Compound & Space group & Functional & Result \\
\hline
RbMo3Se3 & P63/m & PET-MAD-S 1.6 (machine-learned potential) & volume of the conventional unit cell 349.9 Å³; number of formula units Z 2 \\
orthorhombic gold difluoride & Cmce, #64 & DFT (LDA) & volume of the conventional unit cell 167.5 Å³; number of formula units Z 4; volume per atom 13.96 Å³ \\
CdMgZn2O4 & Amm2 & MACE-MPA-0+D3(BJ) (machine-learned potential) & volume of the conventional unit cell 219.3 Å³; number of formula units Z 2 \\
Ag4NiAu & P4/mmm & MACE-MPA-0 (machine-learned potential) & volume of the conventional unit cell (Z = 1) 100.9 Å³; volume per atom 16.82 Å³ \\
alpha-molybdenum disilicide & - & DFT-PBE & volume of the conventional unit cell 81.54 Å³; number of atoms in the cell 6; volume per atom 13.59 Å³ \\
trigonal Hf6N6TeS2 & P-31m, #162 & DFT-PBEsol & volume of the conventional unit cell (Z = 1) 220.8 Å³; volume per atom 14.72 Å³ \\
BaTaIr5B2 & I4/mmm & DFT-PBE & volume of the conventional unit cell (Z = 4) 600.1 Å³; volume per atom 16.67 Å³ \\
orthorhombic Sr3Pt2Sn3 & Cmcm, #63 & DFT (r2SCAN) & volume of the conventional unit cell 874.2 Å³; number of formula units Z 4 \\
zincblende zinc oxide & - & DFT (r2SCAN) & volume of the conventional unit cell (8 atoms) 94.40 Å³ \\
hexagonal molybdenum phosphide & - & DFT (LDA) & volume of the conventional unit cell (2 atoms) 27.84 Å³ \\
tetragonal TaWMo & I4mm, #107 & PET-OMat-S (machine-learned potential) & volume of the conventional unit cell 99.80 Å³; number of atoms in the cell 6 \\
orthorhombic AuSn2 & Pbca, #61 & r²SCAN+rVV10 & volume of the conventional unit cell 579.8 Å³; number of atoms in the cell 24 \\